Computed values

1. hexagonal LiScS₂ (P6₃mc, no. 186): r²SCAN+rVV10 bulk modulus K 57 GPa
2. Ta₄N₅ (100) [I4/m]/MoO₃ (100) [Pnma]: r²SCAN+rVV10 shortest interatomic distance across the interface 1.80 Å, interface dipole potential -3.08 eV
3. cubic CuGaAl (F-43m, no. 216): r²SCAN, from the optical spectrum free-carrier plasma frequency ωp 8.42 eV
4. AgBiF4 (I41md): HSE06 calculated min. direct gap 4.93 eV, calculated Eg^SOC 3.98 eV, calculated direct gap Eg,dir with spin-orbit coupling included 4.16 eV
5. tetragonal VCo₂Ir (P4/mmm, no. 123): r2SCAN magnetization M 0.43 μ_B/atom
6. HfSeS (P21/m), at 300 K: r²SCAN+rVV10 median mean free path of heat carriers 67 nm, median vg of heat-carrying phonons 2.7 km s⁻¹, median relaxation time τ of the heat carriers 24 ps
7. Fm-3m NaCl(110) on C2/c Ta2O5(100), fit 2: r²SCAN+rVV10 with HSE06 band edges VBO (NaCl relative to Ta₂O₅) 0.346 eV, CBO (NaCl relative to Ta₂O₅) 2.34 eV
8. tetragonal Ba₅Hf₄O₁₃ (I4/mmm, no. 139), +1% axial strain in the [001] direction: r2SCAN atomic volume 15.2 Å^3/atom